WC run on FLiPbSe (P4/nmm, No. 129) finished: volume of the unit cell (8 atoms) = 149.9 Å³
DFT-PBEsol run on kesterite Ag2GeS4Zn finished: volume of the unit cell (16 atoms) = 334.6 Å³
rev-vdW-DF2 run on PtSSnTe3 (P3m1, No. 156) finished: volume of the unit cell = 161.1 Å³, number of formula units Z = 1
DFT-HSE06 run on CaGe2O5 (Pbam) finished: volume of the unit cell = 347.5 Å³, number of formula units Z = 4
DFT-r2SCAN run on AcFeCoSi2 (I-4m2) finished: volume of the unit cell (10 atoms) = 179.2 Å³
r²SCAN+rVV10 run on ClIO8Pt (R3, No. 146) finished: volume of the unit cell (hexagonal axes, 33 atoms) = 470.5 Å³
DFT-PBEsol run on HgSe2Zn (Cm, No. 8) finished: volume of the unit cell = 405.7 Å³, number of formula units Z = 4
HSE06+D3 run on Lu2S3 (R-3m) finished: volume of the unit cell (hexagonal axes, 15 atoms) = 382.6 Å³
PET-OMAD-S (machine-learned potential) run on KLiSe (P4/nmm, No. 129) finished: volume of the unit cell (6 atoms) = 142.6 Å³, volume per atom = 23.77 Å³
vdW-DF-cx run on Al12MnVW4Zn6 (Pm, No. 6) finished: volume of the unit cell = 345.8 Å³, number of formula units Z = 1
DFT-r2SCAN run on BiLaOS2 (P21/m, No. 11) finished: volume of the unit cell (Z = 2) = 233.6 Å³
r²SCAN+rVV10 run on Tl2TeO3 (Cm) finished: volume of the unit cell (24 atoms) = 498.2 Å³